- Au3Zn8 (C2/m): r2SCAN meta-GGA unit cell volume (22 atoms) 326.3 Å³
- HfWV2Si4 (Pm): DFT-LDA unit cell volume 111.8 Å³, number of atoms in the cell 8
- MnCoTi2O6 (R3): rigid-ion Morse (force field) (remark: not the ground state) unit cell volume (hexagonal axes) 327.2 Å³, number of formula units Z 3
- LiLaPt2Al2 (P-3m1): SCAN+rVV10 unit cell volume (6 atoms) 110.2 Å³
- α-NaOH (Cmcm): DFT (PBE) volume of the unit cell 134.8 Å³, number of formula units Z 4
- Ca4Au2BiP (P2/m): r²SCAN+D3(BJ)-ATM conventional cell volume 194.9 Å³, number of formula units Z 1, volume per atom 24.36 Å³
- HfZrS4 (Cmmm): DFT (PBE) conventional cell volume 277.8 Å³, number of atoms in the cell 12, volume per atom 23.15 Å³
- Ti2CoPd2Si4 (P-3m1): DFT-LDA unit cell volume (Z = 1) 133.7 Å³
- Sc2YAlO6 (R3): MACE-MPA-0+D3(BJ) (machine-learned potential) cell volume (hexagonal axes, 30 atoms) 347.6 Å³, volume per atom 11.59 Å³
- Ta2NbAu6 (R-3m): HSE06 hybrid DFT unit cell volume (hexagonal axes) 461.2 Å³, number of formula units Z 3, volume per atom 17.08 Å³
- CoNi2Si6 (P-3m1): GFN1-xTB (tight binding) unit cell volume (Z = 1) 129.8 Å³
- Li5CuO4 (C2/m): r2SCAN meta-GGA cell volume (20 atoms) 187.0 Å³
- W2PdPt5 (C222): EAM (force field) unit cell volume 253.8 Å³, number of formula units Z 2
- Rb2LiAlF6 (Fm-3m): r²SCAN0 cell volume V 517.2 Å³, number of formula units Z 4
- Ga2Se3S2 (Cm): HSE06 hybrid DFT volume of the unit cell (14 atoms) 345.5 Å³
- calcite-type FeBO3: PBE0 volume of the conventional unit cell (hexagonal axes) 268.2 Å³, number of atoms in the cell 30
- Ag2MgSnS4 (I-42m): HSE06 hybrid DFT conventional cell volume (Z = 2) 385.0 Å³, volume per atom 24.06 Å³
- Y2NiSi2 (C2/m): PET-OMat-S (machine-learned potential) volume of the conventional unit cell 379.6 Å³, number of formula units Z 4, volume per atom 18.98 Å³
- K2CuNbS4 (Fddd): r²SCAN+rVV10 unit cell volume 1635 Å³, number of atoms in the cell 64
- Al13Os4 (C2/m): SCAN unit cell volume 513.0 Å³, number of atoms in the cell 34, volume per atom 15.09 Å³
- KAg2Au3 (Cmmm): DFT-LDA unit cell volume (12 atoms) 240.7 Å³
- Sc3CuZn3Si2 (P-62m): r2SCAN meta-GGA cell volume V (9 atoms) 145.3 Å³
- ScInGaBN4 (P2/m): DFT (PBEsol) volume of the unit cell (Z = 1) 102.1 Å³, volume per atom 12.76 Å³
- CaPdGe (P63/mmc): GAM (remark: doubtful: it relaxed to a cell whose proportions differ from the given one's by over 8%) unit cell volume (6 atoms) 126.4 Å³, volume per atom 21.07 Å³